Calculated properties

Q: What does a model fitted to full electron-phonon transport (PBEsol, on bands fitted to HSE06's) give for TbZnPO (P4/nmm)?
A: The peak power factor with electrons is 4.5 μW/(cm K²).